Calculated properties

1. C₁₅H₆F₄Hg₂N₂O (P2₁, #4): r²SCAN+rVV10 E above hull 440 meV per atom, cohesive energy of the solid 5.06 eV atom⁻¹, ρ 3.16 g/cm3, formation energy per atom including spin-orbit coupling -0.158 eV atom⁻¹